DFT results

hybrid DFT (HSE06) run on MgCm2IrO6 (P21/c) finished: calculated bandgap = 1.23 eV
r²SCAN + spin-orbit coupling run on SrAs (P-62m) (remark: The undoped crystal's own electrons and holes change the coefficient by 10 μV/K or more up to 10¹⁸ per cm³ at 300 K, up to 10¹⁹ at 600 K and up to 10²⁰ at 900 K, and the second set's often at heavier doping and lower temperature too. Those values, of which some even have their sign reversed, hang on the gap, and on giving electrons and holes the same relaxation time. r2SCAN usually makes a gap too narrow. HSE06 gives these bands a gap of 0.55 eV) finished: intrinsic Seebeck coefficient at 300 K = -270 uV/K, intrinsic Seebeck coefficient at 600 K = -193 uV/K, intrinsic Seebeck coefficient at 900 K = -172 uV/K
r²SCAN + spin-orbit coupling run on C3H13Cl2N3OPt (P-1) finished: magnitude of the valence-band spin splitting = 0.00 meV, valence-band spin-splitting strength αv = 0.00 eV Å, conduction-electron spin splitting = 0.00 meV, conduction-band spin-splitting coefficient α = 0.00 eV Å
r²SCAN+rVV10 run on AuYEuTe3 (Cmcm) finished: opposite-spin valence band edge below the VBM = 0.49 eV, absolute difference between majority- and minority-spin CBM energies = 0.14 eV
rVV10 run on Mo2SSeTe2 (R3m), (0001) plane strained biaxially by +1.2% finished: lowest optical phonon frequency at Γ (imaginary shown as negative) = 25.88 cm^-1
r²SCAN+rVV10 run on zinc tetracyanoborate (ZnB2C8N8) (P-3m1) finished: maximum phonon frequency = 2345 cm^-1, mean vibrational frequency = 643 cm^-1, Debye temperature from the first moment of the phonon density of states = 1233 K, maximum phonon gap width Δω_max = 1330 cm^-1, zero-point vibrational energy = 119.6 meV atom⁻¹, constant-volume specific heat capacity at 298 K = 1.04 J/(g K)
PET-OMAD-S (machine-learned potential) run on Cu4Cd4As3P (I4mm), in the Mg4Cu4As3P lattice finished: lowest optical phonon frequency at Γ (imaginary shown as negative) = 45.04 cm^-1
hybrid DFT (HSE06) run on amorphous yttrium-oxygen (40 at.% Y and 60 at.% O), carbon interstitial (C_i), site average (remark: this method missed its lab check; a learned potential made the glass) finished: vertical charge transition level above the VBM, charge -1 to 0 = 2.13 eV, vertical charge transition level below the CBM, charge -1 to 0 = 3.02 eV, vertical charge transition level above the VBM, charge -1 to -2 = 4.92 eV, vertical charge transition level below the CBM, charge -1 to -2 = 0.24 eV, vertical charge transition level above the VBM, charge -2 to -1 = 2.44 eV, vertical charge transition level below the CBM, charge -2 to -1 = 2.72 eV
DFT (r2SCAN) run on SnPdCa (P21/c) finished: VRH Poisson's ratio = 0.380, polycrystalline longitudinal sound velocity = 3.390 km s⁻¹, transverse acoustic velocity vT in polycrystalline form = 1.493 km s⁻¹, Debye temperature ΘD from the average sound velocity = 173.0 K
r²SCAN+U run on PuCaF6 (R-3m) finished: first-neighbor distance r(Pu–F) = 2.16 Å, first-neighbor distance r(Ca–F) = 2.25 Å
r²SCAN with HSE06 band edges run on Ba2BN2F (Pnma), F on N's site, site 4c at 0.31 0.25 0.74, in the growth that favours it most finished: defect formation energy of the 0 charge state for EF at the valence band edge = 1.55 eV, defect formation energy of the -1 charge state for EF at the valence band edge = 4.85 eV, defect formation energy of the -2 charge state for EF at the valence band edge = 8.49 eV
DFT (r2SCAN) run on GaTa2Hf4C5 (P63/mmc) finished: cell volume per atom = 13.1 Å3/atom
r²SCAN and r²SCAN+rVV10 run on MgCaSrAs2 (Cmc21) (remark: signs depend on the cell's orientation) finished: linear electro-optic coefficient r23 = -2.29 pm/V, linear electro-optic coefficient r42 = -1.28 pm/V, linear electro-optic coefficient r33 = 1.20 pm/V, linear electro-optic coefficient r51 = 0.69 pm/V, linear electro-optic coefficient r13 = -0.54 pm/V
DFT (r2SCAN) run on Al4Mn3Ge2 (C2) finished: crystallographic density Dx = 5.43 g/cm3, formation energy ΔEcp relative to the most competing phases = 97 meV atom⁻¹, E_coh = 3.67 eV per atom, density of states at the Fermi energy = 0.37 per eV per atom
DFT (r2SCAN) run on delta-europium disilicate (Pnma) finished: calculated minimum direct band gap = 0.37 eV
DFT (r2SCAN) run on Mg3PtZn (Pmmn) finished: bulk elastic modulus = 69 GPa
r²SCAN with HSE06 band edges run on ferroelectric lithium niobate, chromium substitutional on lithium (Cr_Li) (remark: further charges may be stable) finished: unpaired electron count at charge +5 = 0.00, unpaired electron count at charge +4 = 1, unpaired electron count at charge +3 = 2, unpaired electron count at charge +2 = 3, unpaired electron count at charge +1 = 2
DFT-PBEsol run on CaH4O2BrCl (Cm), in the SrH4O2BrCl lattice finished: mean NN distance = 1.442 Å, mean distance d_avg of the 2 nearest atoms from the Ca site = 2.333 Å
rVV10 run on C4H8I4Sn (P-421c) finished: lowest optical phonon frequency at Γ (imaginary shown as negative) = 10.04 cm^-1
DFT (r2SCAN) run on Ca4SrBa4 (I4/mmm) finished: shear elastic modulus = 5.4 GPa, modulus of elasticity in tension = 13.9 GPa, Poisson's ratio = 0.29, crystallographic density Dx = 2.67 g/cm3, bulk modulus B = 11.0 GPa, universal anisotropy = 6.1
r²SCAN+U run on cobalt pyrophosphate (Co2P2O7) (P-1) finished: pressure derivative of the band gap = -5.2 meV/GPa, calculated dE_g/d ln V = 0.72 eV, calculated slope of the minimum direct gap vs. ln(V/V0) = 0.51 eV, logarithmic derivative of the magnetic moment with respect to volume = 0.05, bulk modulus B = 138 GPa
DFT (LDA) run on NiIr2 (P-3m1) finished: lowest optical phonon frequency at Γ (imaginary shown as negative) = 99.07 cm^-1
HSE06, as a correction to r²SCAN+rVV10 run on rhombohedral bismuth selenide(0001) surface finished: surface ionization potential from the HSE06 hybrid functional = 5.95 eV, surface HSE06 electron affinity = 5.07 eV
DFT (r2SCAN) run on FeCo7 (P4/mmm) finished: electric field gradient Vzz at Fe = 0.01 ×10²¹ V/m²
hybrid DFT (HSE06) run on Mg2GeSe4 (Pnma) finished: calculated minimum direct band gap = 2.55 eV [observed: band gap 2.02 eV (orthorhombic, single crystal)]
r²SCAN+rVV10 run on SnMgRb2Cl6 (Fm-3m) finished: occupied Cl 3p band centre relative to the VBM = -2.64 eV
DFT (r2SCAN) run on Bi4B6O15 (C2/c) finished: 2p-projected electron count per O site in the occupied bands = 4.9, occupied O 2p band centre relative to the VBM = -3.35 eV
DFT (r2SCAN) run on MgYLa2 (P4mm) finished: maximum spin moment within an atomic sphere = 0.28 Bohr magnetons
r²SCAN+rVV10 run on CrFr4Te4 (I-42m) finished: Cr spin moment magnitude (with SOC) = 2.57 Bohr magnetons
DD-RSH-CAM run on triclinic W2La2O9, lanthanum-on-tungsten antisite (La_W), on the 2i (0.34, 0.35, 0.8) site finished: ε(+3/+2) − Ev = 1.23 eV, Ec − ε(+3/+2) = 4.36 eV, ε(+2/+1) − Ev = 2.22 eV, Ec − ε(+2/+1) = 3.37 eV, ε(+1/0) − Ev = 2.68 eV, donor ionization energy (+1/0) = 2.91 eV
DFT (r2SCAN) run on Dy2SrO4 (Pnma) (remark: 4f levels left out) finished: E_hull = 0.0 meV atom⁻¹, crystallographic density Dx = 7.76 g/cm3
DFT (r2SCAN) run on SnIn3Nb12 (Pmmm) finished: magnetic moment per atom = 0.13 μB/atom